Simulation summary

Compound & Space group & Theory & Result \\
\hline
Ti3Fe2Co & P4/mmm, no. 123 & DFT (r2SCAN) & states at the Fermi level per eV per atom of its element (Ti 3d) 0.36; states at the Fermi level per eV per atom of its element (Fe 3d) 0.45; states at the Fermi level per eV per atom of its element (Co 3d) 0.21 \\
CrRh2Zn & P4/mmm, no. 123 & DFT (r2SCAN) & states at the Fermi level per eV per atom of its element (Cr 3d) 0.73; states at the Fermi level per eV per atom of its element (Rh 4d) 0.65; states at the Fermi level per eV per atom of its element (Zn 3d) 0.007 \\
Ca2Au7Sn & P-4m2, no. 115 & DFT (r2SCAN) & states at the Fermi level per eV per atom of its element (Ca 3d) 0.26; states at the Fermi level per eV per atom of its element (Au 5d) 0.070; states at the Fermi level per eV per atom of its element (Sn 5s) 0.074; states at the Fermi level per eV per atom of its element (Sn 5p) 0.54 \\
SmPd2Ge2 & I4/mmm, no. 139 & DFT (r2SCAN) & states at the Fermi level per eV per atom of its element (Sm 5d) 0.70; states at the Fermi level per eV per atom of its element (Pd 4d) 0.35; states at the Fermi level per eV per atom of its element (Ge 4s) 0.049; states at the Fermi level per eV per atom of its element (Ge 4p) 0.35 \\
Eu2TiF8 & C2/m, no. 12 & DFT (r2SCAN) & states at the Fermi level per eV per atom of its element (Eu 5d) 0.020; states at the Fermi level per eV per atom of its element (Eu 4f) 4.10; states at the Fermi level per eV per atom of its element (Ti 3d) 1.36; states at the Fermi level per eV per atom of its element (F 2p) 0.035 \\
Fe5Co3 & Im-3m & DFT (r2SCAN) & states at the Fermi level per eV per atom of its element (Fe 3d) 0.18; states at the Fermi level per eV per atom of its element (Co 3d) 0.15 \\
La3Zn4Ga2 & C2/m, no. 12 & DFT (r2SCAN) & states at the Fermi level per eV per atom of its element (La 5d) 1.04; states at the Fermi level per eV per atom of its element (La 4f) 0.082; states at the Fermi level per eV per atom of its element (Zn 3d) 0.011; states at the Fermi level per eV per atom of its element (Ga 4s) 0.012; states at the Fermi level per eV per atom of its element (Ga 4p) 0.41 \\
Y3Mg3CuSn2 & P-62m & DFT (r2SCAN) & states at the Fermi level per eV per atom of its element (Y 4d) 0.58; states at the Fermi level per eV per atom of its element (Cu 3d) 0.025; states at the Fermi level per eV per atom of its element (Sn 5s) 0.002; states at the Fermi level per eV per atom of its element (Sn 5p) 0.13 \\
SrScAl4 & F-43m, no. 216 & DFT (r2SCAN) & states at the Fermi level per eV per atom of its element (Sr 4d) 0.50; states at the Fermi level per eV per atom of its element (Sc 3d) 1.06; states at the Fermi level per eV per atom of its element (Al 3p) 0.30 \\
VCoAs & P-62m & DFT (r2SCAN) & states at the Fermi level per eV per atom of its element (V 3d) 0.86; states at the Fermi level per eV per atom of its element (Co 3d) 0.64; states at the Fermi level per eV per atom of its element (As 4s) 0.007; states at the Fermi level per eV per atom of its element (As 4p) 0.092 \\
Y2CuAl8 & P4/mmm, no. 123 & DFT (r2SCAN) & states at the Fermi level per eV per atom of its element (Y 4d) 0.45; states at the Fermi level per eV per atom of its element (Cu 3d) 0.14; states at the Fermi level per eV per atom of its element (Al 3p) 0.23 \\
Au8GaSb2 & C2/m, no. 12 & DFT (r2SCAN) & states at the Fermi level per eV per atom of its element (Au 5d) 0.10; states at the Fermi level per eV per atom of its element (Ga 4s) 0.17; states at the Fermi level per eV per atom of its element (Ga 4p) 0.36; states at the Fermi level per eV per atom of its element (Sb 5s) 0.042; states at the Fermi level per eV per atom of its element (Sb 5p) 0.65 \\